First-principles data

formula	symmetry	system	theory	remark	result
RuPtSrO<sub>6</sub>	P312, no. 149	calculated at 600 K	r2SCAN meta-GGA	metallic, and in good metals electrons carry most of the heat; the lattice part leaves out scattering by electrons, so may be too high	single-grain lattice thermal conductivity κ<sub>l</sub> (a axis, 100 nm grain) 2.9 W m-1 K-1; lattice thermal conductivity κ<sub>L</sub> of an individual 100 nm crystallite along the b axis 2.9 W m-1 K-1; lattice thermal conductivity κ<sub>L</sub> of an individual 100 nm crystallite along the c axis 1.2 W m-1 K-1
Zn<sub>3</sub>GdO<sub>4</sub>	P2<sub>1</sub>/m, no. 11	-	r2SCAN meta-GGA	the magnetic order is undecided	max. atomic moment 6.86 Bohr magnetons; J<sub>s</sub> 0.00 T; Fermi-level spin polarization magnitude 0.00 %; magnetic energy difference ΔE = E<sub>other</sub> − E<sub>FM</sub> (lowest-energy other order) -4 meV per magnetic atom
Ba<sub>2</sub>ZnBi<sub>2</sub>(010) (Ibam) on top of Lu<sub>2</sub>Ti<sub>2</sub>O<sub>7</sub>(100) (Fd-3m)	-	-	r²SCAN+rVV10	-	work of separation W<sub>sep</sub> 1.04 J/m2; shortest interatomic distance across the interface 2.42 Å; interface dipole barrier -0.49 eV
Y<sub>4</sub>Te<sub>3</sub>S	R-3m, no. 166	-	r²SCAN+rVV10	-	shear modulus G 34.3 GPa; tensile modulus 89.0 GPa; ν 0.30; density ρ 5.95 g cm⁻³; K 73.0 GPa; Ranganathan–Ostoja-Starzewski anisotropy index 2.9
ZnPt<sub>3</sub>Mg<sub>4</sub>	P4/mmm, no. 123	-	DFT (PBEsol)	-	density of electronic states g(E) within roughly 0.2 eV on either side of the Fermi level 0.278 states/eV per atom
Rh<sub>5</sub>YSb<sub>2</sub>	Immm, no. 71	-	r2SCAN meta-GGA	-	optical reflectivity R at 450 nm 52 %; optical reflectivity R at 550 nm 63 %; optical reflectivity R at 633 nm 62 %; optical reflectivity R at 650 nm 61 %
Pr3Ni4Ge4	Immm	-	r2SCAN meta-GGA	-	ΔH<sub>f</sub> -0.7 eV/atom
IrSrIO<sub>6</sub>	P312, no. 149	-	r2SCAN meta-GGA	-	I NQCC (absolute value) 168 MHz; highest-frequency I NQR line 50.4 MHz; V<sub>zz</sub> at the O nucleus -12.6 ×10²¹ V/m²; O-site field-gradient asymmetry parameter 0.99; O NQCC (absolute value) 7.79 MHz; highest-frequency O NQR line 2.06 MHz
NbTiBiO<sub>6</sub>	P1, no. 1	calculated at 300 K	r2SCAN meta-GGA	-	third- to second-order force ratio F<sub>3</sub>/F<sub>2</sub> in percent at classical thermal displacements 15; percentage share of four-phonon interactions in the scattering of heat-conducting phonons 11; coherence contribution to lattice thermal conductivity in percent 26
WBrCl<sub>3</sub>	P-1, no. 2	-	r²SCAN+U+rVV10 shifted to the HSE06 gap	-	index of refraction at 589 nm for light polarized 35° from the c-axis 2.12; n(589 nm) at 39° from the a axis 2.47; n (λ = 589 nm, E at 50° to b) 2.73
Sn<sub>5</sub>Fe<sub>3</sub>Y<sub>2</sub>	C2/m, no. 12	-	r2SCAN meta-GGA	-	ΔH<sub>f</sub> -0.2 eV/atom
triclinic CaSi<sub>2</sub>O<sub>5</sub>	-	silicon self-interstitial	r²SCAN with HSE06 band edges	-	(4+/3+) CTL above the VBM 2.95 eV; (4+/3+) CTL below the CBM 3.99 eV; (3+/2+) CTL above the VBM 3.23 eV; (3+/2+) CTL below the CBM 3.71 eV; (2+/+) CTL above the VBM 4.01 eV; (2+/+) CTL below the CBM 2.92 eV
InSc<sub>3</sub>O<sub>6</sub>	Ia-3, no. 206	neutral oxygen vacancy, O-rich regime	r2SCAN meta-GGA	-	energy of formation 5.5 eV
SrEu<sub>2</sub>As<sub>2</sub>O<sub>8</sub>	R-3m, no. 166	-	r2SCAN meta-GGA	-	net spin moment 1.1 μB per atom
Cu<sub>3</sub>Rh	Cmmm, no. 65	-	PET-OMat-S (machine-learned potential)	-	lowest zone-centre optic mode frequency (negative when imaginary) 82.86 cm⁻¹
C3H2AgN3O2	P21/c	-	r²SCAN+rVV10	-	vertical distance between the top and bottom atoms of a layer 10.28 Å; interlayer distance in the bulk crystal 11.66 Å; nearest atom-pair distance across the interlayer gap 2.00 Å
CaAs<sub>2</sub>P	P-1, no. 2	-	r²SCAN+rVV10	-	density ρ 4.17 g cm⁻³; energy relative to competing phases 27 meV/atom; E<sub>coh</sub> 3.66 eV/atom; D(E<sub>F</sub>) 0.03 per eV per atom
ScCuSrSe<sub>2</sub>S	Cmcm, no. 63	lanthanum atom occupying a strontium lattice site	r²SCAN with HSE06 band edges	further charges may be stable	(+/0) CTL above the VBM 1.59 eV; (+/0) CTL below the CBM 0.03 eV
Ga<sub>2</sub>In<sub>3</sub>Cu<sub>3</sub>P<sub>2</sub>S<sub>6</sub>	P-42c, no. 112	-	r²SCAN+rVV10	-	ΔH<sub>f</sub> -0.6 eV/atom
La<sub>2</sub>Si	Pnma, no. 62	-	r2SCAN meta-GGA	-	volume 30 Å³ per atom
BiNaTe<sub>2</sub>	R-3m, no. 166	-	r2SCAN meta-GGA	-	average electronic part of the relative permittivity 11.86; n<sub>avg</sub> (long-wavelength limit, mean over directions) 3.443
RuAsSe (1 1 -1) surface	P2<sub>1</sub>/c, no. 14	-	r²SCAN+rVV10	may be polar	surface energy γ 1.5 J/m2
Au<sub>5</sub>Ag<sub>4</sub>	I4/mmm, no. 139	-	r2SCAN meta-GGA	-	N(E<sub>F</sub>) including spin-orbit coupling 0.27 per eV per atom
HgCeCsTe<sub>3</sub>	Cmcm, no. 63	-	HSE06 hybrid DFT	-	calculated band-gap energy 1.9 eV